Calculated properties

Q: What does PBEsol give for Ta3TiRu2Rh2Co4Al4 (space group Fmm2) (remark: another spin order may be lower)?
A: The total magnetic moment is 3.38 μB per formula unit.

Q: What does PBEsol give for Zr₈C₃N₄ (space group #12)?
A: The total magnetic moment is 0.00 μB per formula unit.

Task: estimate the r²SCAN result for NiCN2 (space group P63/mmc).
Answer: total magnetic moment 0.00 μB per formula unit

Task: estimate the r²SCAN result for VFe5Pt6 (space group Cmmm).
Answer: total magnetic moment 15.57 μB per formula unit

Q: What does HSE06 give for calcium metaniobate (space group #51)?
A: The total magnetic moment is 0.00 μB per formula unit.

Task: estimate the r²SCAN result for Mg₂B₂N (space group #166).
Answer: total magnetic moment 0.00 μB per formula unit

Task: estimate the LDA result for NiSeO3 (space group Pnma) (remark: not the ground state).
Answer: total magnetic moment 2.0 μB per formula unit

Task: estimate the OFR2 result for In2FeRuGa2 (space group Amm2) (remark: another spin order may be lower).
Answer: total magnetic moment 1.41 μB per formula unit

Task: estimate the PBEsol result for BaIr2P2 (space group I4/mmm).
Answer: total magnetic moment 0.00 μB per formula unit

Q: What does PBE+U give for CaMn₄O₇ (space group #15) (remark: another spin order may be lower)?
A: The total magnetic moment is 16.00 μB per formula unit.

Q: What does r2SCAN+D4 give for mercuric chloride (space group #62)?
A: The total magnetic moment is 0.00 μB per formula unit.

Q: What does r2SCAN+rVV10 give for YZn₃GaBi₄ (space group #147)?
A: The total magnetic moment is 0.00 μB per formula unit.